Calculated properties

compound	space group	theory	result
In14AgMg	P4/mmm, #123	r²SCAN	relative spread of the superconducting gap over the Fermi surface (r2SCAN, with any SOC correction) 26 %; clean-limit λL (r2SCAN, SOC-corrected where applicable) 37 nm; clean-limit coherence length 223 nm; electron–phonon coupling constant times mean square phonon energy (r2SCAN, including any spin–orbit correction) 53 meV²; Allen-Dynes logarithmic average frequency ωln (r2SCAN, any SOC correction included) 4.9 meV
LiSc3S4	Cmmm	r²SCAN	relative spread of the superconducting gap over the Fermi surface (r2SCAN, with any SOC correction) 173 %; clean-limit λL (r2SCAN, SOC-corrected where applicable) 54 nm; coherence length ξ of the defect-free superconductor from r2SCAN, with any correction for spin-orbit interaction 1236 nm; electron–phonon coupling constant times mean square phonon energy (r2SCAN, including any spin–orbit correction) 245 meV²; electron-phonon-coupling-weighted log-average phonon energy 21.8 meV
RhNb7	R-3m, #166	r²SCAN	relative spread of the superconducting gap over the Fermi surface (r2SCAN, with any SOC correction) 36 %; clean-limit λL (r2SCAN, SOC-corrected where applicable) 41 nm; coherence length ξ of the defect-free superconductor from r2SCAN, with any correction for spin-orbit interaction 518 nm; λep⟨(ħω)²⟩ 196 meV²; Allen-Dynes logarithmic average frequency ωln (r2SCAN, any SOC correction included) 18.3 meV